DFT results

amorphous Si₀.₆₇P₀.₂₃Al₀.₁O₂.₀₆ / r2SCAN+rVV10 (remark: a learned potential made the glass; the cells have voids) / S_vib(300 K) 1.72 k_B per atom / zero point energy EZP 105 meV/atom
Ga₆Au₃La₂ in P6̄2m / DFT-r2SCAN / energy above hull (E_hull) 54 meV/atom / cohesive energy per atom 3.84 eV/atom / D(EF) 0.49 per eV per atom / bare Sommerfeld coefficient 12.9 mJ/(mol K²) / ρ 9.26 g/cm3 / formation energy E_f calculated with spin–orbit coupling (SOC) -0.671 eV/atom
HgF2 in Fm-3m / DFT (LDA) / min. optical phonon freq. at Γ (imag. as negative) 214.3 cm^-1 / coefficient of linear expansion at 300 K averaged over the three principal axes 17.63 ppm/K / Grüneisen coefficient at a temperature of 300 K 2.297 / constant-pressure heat capacity at 300 K 70.86 J/(mol K) / S(298.15 K) 95.52 J/(mol K)
AgSr₂SbO₆ in P2₁/c / DFT-r2SCAN / vibrational entropy S_vib at T = 50 K 18 J/(mol K) / vibrational entropy S_vib at T = 100 K 63 J/(mol K) / vibrational entropy S_vib at T = 200 K 152 J/(mol K) / vibrational entropy S_vib at T = 298 K 225 J/(mol K) / vibrational entropy S_vib at T = 600 K 379 J/(mol K) / vibrational entropy S_vib at T = 1000 K 501 J/(mol K)
CuTmB₅O₁₀ in Ibam / DFT-r2SCAN / vibrational entropy S_vib at T = 50 K 12 J/(mol K) / vibrational entropy S_vib at T = 100 K 53 J/(mol K) / vibrational entropy S_vib at T = 200 K 144 J/(mol K) / vibrational entropy S_vib at T = 298 K 226 J/(mol K) / vibrational entropy S_vib at T = 600 K 432 J/(mol K) / vibrational entropy S_vib at T = 1000 K 620 J/(mol K)
Pd4InSb12 in Im-3 / r2SCAN+rVV10 / energy above hull (E_hull) 53 meV/atom / cohesive energy per atom 3.39 eV/atom / D(EF) 0.54 per eV per atom / bare Sommerfeld coefficient 21.6 mJ/(mol K²) / ρ 7.75 g/cm3 / formation energy E_f calculated with spin–orbit coupling (SOC) -0.215 eV/atom
Al₄CoLa in Cmcm, double counting: fixed, bands: pbesol, kelvin: 600 / PBEsol+DMFT at 600 K with a fixed double counting / relative DMFT spectral weight of the magnetic ions at the poorer gap edge (taken as 0 for no gap or a gap set by a wide band) 0.00 % / electronic heat capacity coefficient by DMFT 6.36 mJ/(mol K²)
AuFr in Cmcm / DFT-r2SCAN / energy above hull (E_hull) 0.0 meV/atom / D(EF) 0.014 per eV per atom / bare Sommerfeld coefficient 0.06 mJ/(mol K²) / ρ 8.40 g/cm3 / formation energy E_f calculated with spin–orbit coupling (SOC) -0.288 eV/atom
Mg3Hf2ZrN6 in C2/m / DFT-r2SCAN / vibrational entropy S_vib at T = 50 K 10 J/(mol K) / vibrational entropy S_vib at T = 100 K 44 J/(mol K) / vibrational entropy S_vib at T = 200 K 131 J/(mol K) / vibrational entropy S_vib at T = 298 K 212 J/(mol K) / vibrational entropy S_vib at T = 600 K 391 J/(mol K) / vibrational entropy S_vib at T = 1000 K 538 J/(mol K)
Ba2CaAg2S4 in C2/m / r2SCAN+rVV10 / molar heat capacity at constant volume at 50 K 83.7 J/(mol K) / molar heat capacity at constant volume at 100 K 153.9 J/(mol K) / molar heat capacity at constant volume at 200 K 201.6 J/(mol K) / molar heat capacity at constant volume at 298 K 213.3 J/(mol K) / molar heat capacity at constant volume at 600 K 221.4 J/(mol K) / molar heat capacity at constant volume at 1000 K 223.2 J/(mol K)
Fe₂Sb₃ in R3̄c / PBEsol+DMFT / Sommerfeld parameter γ 17.670 mJ/(mol K²)
Ti₄Cu₂Co in R3̄m / PBEsol+DMFT / Sommerfeld parameter γ 18.669 mJ/(mol K²)
InAgSc₂ in P4/mmm / DFT-r2SCAN / energy above hull (E_hull) 12 meV/atom / cohesive energy per atom 3.75 eV/atom / D(EF) 0.70 per eV per atom / bare Sommerfeld coefficient 6.64 mJ/(mol K²) / ρ 6.12 g/cm3
Nb3Se4S2 in P3m1 / r2SCAN+rVV10 / energy above hull (E_hull) 26 meV/atom / cohesive energy per atom 5.20 eV/atom / D(EF) 0.37 per eV per atom / bare Sommerfeld coefficient 7.83 mJ/(mol K²) / ρ 5.48 g/cm3
Hg₄TeSe₃ in Pmn2₁ / r2SCAN+rVV10 / energy above hull (E_hull) 27 meV/atom / cohesive energy per atom 1.90 eV/atom / D(EF) 0.005 per eV per atom / bare Sommerfeld coefficient 0.104 mJ/(mol K²) / ρ 7.97 g/cm3 / formation energy E_f calculated with spin–orbit coupling (SOC) -0.217 eV/atom
Pd₁₅NiFe₄ in P4/mmm / DFT-r2SCAN / energy above hull (E_hull) 28 meV/atom / cohesive energy per atom 4.36 eV/atom / D(EF) 0.64 per eV per atom / bare Sommerfeld coefficient 30.2 mJ/(mol K²) / ρ 10.9 g/cm3